rhombohedral barium iridium fluoride BaIrF$_{6}$ [R$\bar{3}$] was studied in GW (G₀W₀@r2SCAN), where its energy separation between the spin-up and spin-down valence band maxima equals 0.27 eV, its energy separation between the spin-up and spin-down conduction band minima equals 2.88 eV, its spectral weight of the quasiparticle peak at the VBM equals 0.77 and its Z$_{CBM}$ equals 0.76.